Q: What does MACE-MPA-0 (machine-learned potential) give for rhombohedral IrAu₂CdZn₄ (R3̄m)?
A: The unit-cell volume (hexagonal axes) is 383.3 Å³ and the number of atoms in the cell is 24.

Q: What does r2SCAN give for tetragonal Sr₂Hf₇C₇O₂ (I4/mmm)?
A: The unit-cell volume (Z = 2) is 484.9 Å³.

Task: estimate the MACE-MPA-0 (machine-learned potential) result for orthorhombic MoFe₃ (Cmcm).
Answer: unit-cell volume 201.0 Å³, number of formula units Z 4 and volume per atom 12.56 Å³

Task: estimate the r2SCAN result for orthorhombic MgGa (Cmmm).
Answer: unit-cell volume (8 atoms) 148.3 Å³

Task: estimate the PBEsol result for bcc W.
Answer: unit-cell volume 31.41 Å³, number of atoms in the cell 2 and volume per atom 15.70 Å³

Q: What does MACE-MPA-0 (machine-learned potential) give for tetragonal PuOs₂Ge₂ (I4/mmm)?
A: The unit-cell volume (Z = 2) is 182.5 Å³.

Q: What does r2SCAN give for CsYCdS3 (R3m)?
A: The unit-cell volume (hexagonal axes, 18 atoms) is 502.9 Å³.

Task: estimate the r2SCAN result for orthorhombic Ba₂Cu₂AsSb (Pmma).
Answer: unit-cell volume 326.8 Å³, number of formula units Z 2 and volume per atom 27.24 Å³

Task: estimate the PBEsol result for Ti3Au (Cmcm).
Answer: unit-cell volume (Z = 4) 262.1 Å³

Q: What does r2SCAN+rVV10 give for orthorhombic TiSn₃Sb₅ (Pma2)?
A: The unit-cell volume is 1922 Å³ and the number of atoms in the cell is 72.

Task: estimate the LAK result for tetragonal AuNi₂Zn (I4̄m2).
Answer: unit-cell volume (Z = 2) 108.4 Å³ and volume per atom 13.55 Å³

Task: estimate the r2SCAN result for cubic Zr₄Ni₃PdSn₄ (P4̄3m).
Answer: unit-cell volume (Z = 1) 235.9 Å³ and volume per atom 19.66 Å³

Task: estimate the PBEsol result for tetragonal Cs₂AuBiI₆ (P4/mmm).
Answer: unit-cell volume 429.2 Å³ and number of formula units Z 1

Task: estimate the revPBE+D3 result for trigonal InAl₂As₃ (P3m1).
Answer: unit-cell volume (6 atoms) 150.9 Å³ and volume per atom 25.14 Å³

Task: estimate the r2SCAN result for orthorhombic perovskite YbCrO₃.
Answer: unit-cell volume 213.0 Å³ and number of formula units Z 4

Task: estimate the r2SCAN result for rhombohedral In₃Al₂N₄As (R3m).
Answer: unit-cell volume (hexagonal axes, 30 atoms) 469.5 Å³

Q: What does PET-MAD-S 1.6 (machine-learned potential) give for Ti2NbAl3 (Cmmm)?
A: The unit-cell volume is 195.3 Å³ and the number of formula units Z is 2.

Q: What does PBE give for rock-salt GeSe (Fm3̄m)?
A: The unit-cell volume (Z = 4) is 183.2 Å³.

Q: What does PBEsol give for tetragonal NiMnN₂ (I4̄2d)?
A: The unit-cell volume (16 atoms) is 152.0 Å³.

Task: estimate the OFR2 result for Fe3Zn (Fm-3m).
Answer: unit-cell volume (16 atoms) 187.0 Å³ and volume per atom 11.69 Å³

Q: What does MACE-MPA-0 (machine-learned potential) give for tetragonal Ba₂RuNbO₆ (P4/mmm)?
A: The unit-cell volume is 140.4 Å³ and the number of atoms in the cell is 10.

Task: estimate the rVV10 result for monoclinic C₆H₁₂N₂S₄Sn (C2/c).
Answer: unit-cell volume 1205 Å³ and number of atoms in the cell 100

Task: estimate the EAM (force field) result for B2 AlCo (Pm3̄m).
Answer: unit-cell volume 26.15 Å³ and number of formula units Z 1

Task: estimate the rev-vdW-DF2 result for monoclinic In₃Ga₃Se₄Te₂ (Cm).
Answer: unit-cell volume 711.2 Å³ and number of atoms in the cell 24